Calculated properties

compound, symmetry, theory, result
monoclinic Co2NiSe4, -, SevenNet-l3i5 (machine-learned potential), unit cell volume 231.3 Å³; number of atoms in the cell 14
Sn4Si9C, Cm, r2SCAN, unit cell volume 607.5 Å³; number of atoms in the cell 28
C8H10ClN3O, P-1, r2SCAN+D3(BJ), cell volume (Z = 2) 455.2 Å³
D022 vanadium trialuminide, -, TM, unit cell volume 114.8 Å³; number of atoms in the cell 8
Sr2ZnPBi, P21/m, PBEsol, unit-cell volume 299.4 Å³; number of atoms in the cell 10
yttrium tin nitride Y4Sn2N, I4/mmm, PBEsol, cell volume 340.6 Å³; number of formula units Z 2
mercury magnesium zinc sulfide Hg2Mg3ZnS6, Cm, r2SCAN, volume of the conventional unit cell (Z = 2) 557.3 Å³; volume per atom 23.22 Å³
PdSi (palladium monosilicide), P2_13, PBE, unit cell volume 116.3 Å³; number of atoms in the cell 8
Bi2MgO6, P42/mnm, r2SCAN, unit cell volume (Z = 2) 229.0 Å³; volume per atom 12.72 Å³
Rh3Co intermetallic, Pm-3m, OFR2, unit cell volume 51.89 Å³; number of atoms in the cell 4
Hf2CoCu intermetallic, P4/mmm, PBEsol, volume of the unit cell 62.58 Å³; number of atoms in the cell 4
SrAg2Au intermetallic, R3m, AM05, "unit cell volume (hexagonal axes, 12 atoms) 288.5 Å³; volume per atom 24.04 Å³"
AgAlSe4Si, I-4, r2SCAN, conventional cell volume (Z = 2) 346.6 Å³; volume per atom 24.76 Å³
BaCu2GeS4, P3_121, r2SCAN+rVV10, unit cell volume 511.2 Å³; number of atoms in the cell 24
lutetium zinc carbide Lu2ZnC, P6_3/mmc, BEEF-vdW, unit cell volume (Z = 2) 160.3 Å³
magnesium tin fluoride MgSn2F6, Pmn2_1, rev-vdW-DF2, conventional cell volume (18 atoms) 281.2 Å³; volume per atom 15.62 Å³
AsGa5N2Sb2, Cm, r2SCAN, cell volume 387.6 Å³; number of atoms in the cell 20
BiSbN2Cl2, Cmmm, SevenNet-l3i5 (machine-learned potential), volume of the unit cell (12 atoms) 233.9 Å³; volume per atom 19.49 Å³
Mn5Ni intermetallic, Amm2, MEAM (force field), unit cell volume (12 atoms) 146.8 Å³
NbSe (niobium monoselenide), P-6m2, r2SCAN, conventional cell volume 35.65 Å³; number of atoms in the cell 2; volume per atom 17.83 Å³
ScHfAg intermetallic, Pnma, r2SCAN, cell volume V 250.0 Å³; number of atoms in the cell 12; volume per atom 20.83 Å³
YLuH4S4Cl2, Pm, PET-MAD-S 1.6 (machine-learned potential), volume of the unit cell (12 atoms) 223.9 Å³; volume per atom 18.66 Å³
titanium tin oxide TiSn7O16, C2, HSE06, unit-cell volume (Z = 2) 557.6 Å³
AmI5, Cm, r2SCAN+rVV10, unit cell volume (Z = 2) 515.9 Å³; volume per atom 42.99 Å³